When orthorhombic TiRu2RhAl2 (Cmmm) is calculated with DFT (PBEsol), the volume is 13.5 Å³/atom.

We ran r2SCAN meta-GGA on hexagonal Sr5Ge7 (P-62m) and found that its states at the Fermi level per eV per atom of its element (Sr 4d) is 0.29, its states at the Fermi level per eV per atom of its element (Ge 4s) is 0.049 and its states at the Fermi level per eV per atom of its element (Ge 4p) is 0.27.

When Zn3PI2Br (Pm) is calculated with r2SCAN+rVV10 shifted to the HSE06 gap, the refractive index at 589 nm (along b) is 2.39, the refractive index at 589 nm (at 3° from c) is 2.39 and the refractive index at 589 nm (nearly perpendicular to the bc plane) is 2.43.

When hexagonal LiZnSb (P63mc) is calculated with r2SCAN+rVV10, the shear modulus is 33 GPa and the Young's modulus is 81 GPa.

When electron transport in zinc-blende InP is calculated with r2SCAN + SOC, the Seebeck coefficient at 900 K (doping 1e+18 per cm³) is -331 μV/K and the Seebeck coefficient at 900 K (doping 1e+19 per cm³) is -158 μV/K.

When triclinic Ti4TaNb2 (P-1) is calculated with r2SCAN meta-GGA, the electrons per atom (filled shells, Ti 3d) is 2.9, the band centre from the Fermi level (filled shells, Ti 3d) is -1.19 eV, the electrons per atom (filled shells, Ta 5d) is 4.1, the band centre from the Fermi level (filled shells, Ta 5d) is -1.70 eV, the electrons per atom (filled shells, Nb 4d) is 4.5 and the band centre from the Fermi level (filled shells, Nb 4d) is -1.63 eV.

We ran r2SCAN+rVV10 with HSE06 band edges on MgTe (10-10) (P63mc) on top of Cu3PSe4 (010) (Pmn21) and found that its valence offset (film less substrate) is -0.555 eV and its conduction offset (film less substrate) is 1.49 eV.

When monoclinic Rh2TeSeBr2 (Cm) is calculated with r2SCAN+rVV10, the energy above hull is 11 meV/atom, the cohesive energy is 3.84 eV/atom, the density is 6.63 g/cm³ and the formation energy with spin-orbit coupling is -0.534 eV/atom.